{"compound": "Au₂BiSb", "space_group": "#166", "method": "r²SCAN+rVV10", "mean Bader charge (Au) [e]": -0.60, "mean Bader charge (Bi) [e]": 0.64, "mean Bader charge (Sb) [e]": 0.56}